DFT results

Q: What does r²SCAN give for monoclinic Y$_8$C$_4$Bi (space group C2/m, monoclinic)?
A: The density of states at the Fermi level with spin-orbit coupling is 0.43 per eV per atom.